Calculated properties

Q: What does PBEsol give for Sn3Ge3P7N in P-6, #174?
A: The unit cell volume is 350.1 Å³ and the number of atoms in the cell is 14.

Task: estimate the PBEsol result for Sr2Sb2O2S3 in C2/m, #12.
Answer: unit cell volume 382.6 Å³ and number of atoms in the cell 18

Q: What does HSE06 give for MnPt3Ni12 in P4/mmm, #123?
A: The unit cell volume (Z = 1) is 197.8 Å³ and the volume per atom is 12.36 Å³.

Q: What does HSE06 give for CrTaO4 in Cmmm, #65?
A: The unit cell volume (12 atoms) is 129.6 Å³.

Task: estimate the PET-MAD-S 1.6 (machine-learned potential) result for In3NP2 in P3m1.
Answer: unit cell volume 132.4 Å³, number of formula units Z 1 and volume per atom 22.07 Å³

Q: What does PBEsol give for Mg2CdSc6In3 in C2/m, #12?
A: The unit cell volume is 519.7 Å³, the number of atoms in the cell is 24 and the volume per atom is 21.65 Å³.

Task: estimate the MACE-MPA-0 (machine-learned potential) result for ThCuPO in P4/nmm, #129.
Answer: unit-cell volume (Z = 2) 126.0 Å³

Q: What does HSE06 give for BaMnPF in P4/nmm, #129?
A: The cell volume V is 169.4 Å³ and the number of atoms in the cell is 8.

Task: estimate the PBEsol result for BeCuAuSiSe4 in I-4, #82.
Answer: unit-cell volume 328.7 Å³, number of atoms in the cell 16 and volume per atom 20.54 Å³

Q: What does r2SCAN give for MnBe4Si in F-43m?
A: The cell volume V (Z = 4) is 206.2 Å³.

Q: What does PBEsol give for Fe2PtPd in Cmmm, #65?
A: The volume of the unit cell is 107.0 Å³ and the number of formula units Z is 2.

Task: estimate the rSCAN result for CrAl in Pm-3m, #221 (remark: not the ground state).
Answer: unit cell volume 27.86 Å³ and number of atoms in the cell 2

Task: estimate the PBEsol result for hcp Ag in P63/mmc.
Answer: cell volume V (2 atoms) 33.29 Å³ and volume per atom 16.64 Å³

Q: What does r2SCAN give for WFe5Al4 in P4/mmm?
A: The volume of the conventional unit cell is 126.8 Å³ and the number of formula units Z is 1.

Task: estimate the PBEsol result for SrTiO3 in P4mm.
Answer: volume of the conventional unit cell (Z = 1) 59.31 Å³

Q: What does LDA give for RhSn2 in I4/mcm, #140?
A: The volume of the unit cell (12 atoms) is 227.7 Å³ and the volume per atom is 18.98 Å³.